When CsCdPdF5 (Imma) is calculated with r2SCAN+SOC, the valence spin splitting is 0.00 meV, the valence spin splitting coefficient α is 0.00 eV Å, the conduction spin splitting is 0.00 meV and the conduction spin splitting coefficient α is 0.00 eV Å.

We ran r2SCAN+SOC on valence-band holes in Au3ScO6 (gold scandium oxide) (P-1) (remark: The undoped crystal's own electrons and holes change the coefficient by 10 μV/K or more up to 10¹⁸ per cm³ at 900 K, and the second set's often at heavier doping and lower temperature too. Those values hang on the gap, and on giving electrons and holes the same relaxation time. r2SCAN usually makes a gap too narrow. HSE06 gives these bands a gap of 2.52 eV) and found that its Seebeck coefficient at 900 K (doping 1e+18 per cm³) is 577 μV/K, its Seebeck coefficient at 900 K (doping 1e+19 per cm³) is 582 μV/K, its Seebeck coefficient at 900 K (doping 1e+20 per cm³) is 388 μV/K and its Seebeck coefficient at 900 K (doping 1e+21 per cm³) is 202 μV/K.

When Cs2CdSnSe4 (cesium cadmium tin selenide) (I-42m) is calculated with r2SCAN+rVV10, the energy above hull is 0.0 meV/atom, the cohesive energy is 3.17 eV/atom, the density is 5.15 g/cm³ and the formation energy with spin-orbit coupling is -1.021 eV/atom.

When Na2CuCl3 (sodium copper chloride) (I4/mmm) is calculated with SCAN, the hole mass (harmonic mean over directions) is 1.381 m_e.